Simulation summary

Al4Co25 in I-43m | r²SCAN + SOC | Al orbital moment for magnetization along the a axis -0.003 Bohr magnetons
Rh8Ta in I4/mmm | DFT (r2SCAN) | electronic density of states at the Fermi level N(E_F) 0.96 per eV per atom